Calculated properties

## Li4Cu2AsP [Pmn21]
r2SCAN, harmonic results
high-to-low edge ratio of the lowest-lying vibrational band gap at the r2SCAN level (1 if no gap opens): 1.15
ZPVE (r²SCAN): 42.7 meV atom⁻¹
DFT (r2SCAN) vibrational entropy at T = 298 K: 228.0 J/(mol K)

## GdTa$_{7}$O$_{19}$ [P$\bar{6}$c2]
r²SCAN results
lattice vibrational entropy at 50 K: 43 J/(mol K)
lattice vibrational entropy at 100 K: 140 J/(mol K)
lattice vibrational entropy at 200 K: 354 J/(mol K)
lattice vibrational entropy at 298 K: 535 J/(mol K)
lattice vibrational entropy at 600 K: 932 J/(mol K)
lattice vibrational entropy at 1000 K: 1256 J/(mol K)

## Y$_{4}$Ru$_{3}$Au [P4/mmm]
r²SCAN results
ΔE$_{hull}$: 5 meV atom⁻¹
atomization energy per atom: 5.34 eV/atom
DOS(E$_{F}$): 0.42 per eV per atom
unrenormalized Sommerfeld coefficient γ$_{0}$: 7.92 mJ/(mol K²)
density: 8.72 g/cm³
spin-orbit-corrected formation energy per atom: -0.497 eV/atom

## Ag2AuF [R3m]
r²SCAN results
ΔE$_{hull}$: 0.0 meV atom⁻¹
atomization energy per atom: 3.15 eV/atom
DOS(E$_{F}$): 0.15 per eV per atom
unrenormalized Sommerfeld coefficient γ$_{0}$: 1.44 mJ/(mol K²)
density: 11.6 g/cm³
spin-orbit-corrected formation energy per atom: -0.640 eV/atom